Computed values

HfTiFe4 (F-43m) was studied in DFT (r2SCAN), where its states at Fermi level with spin-orbit coupling equals 0.59 per eV per atom and its cohesive energy with spin-orbit coupling equals 5.09 eV/atom.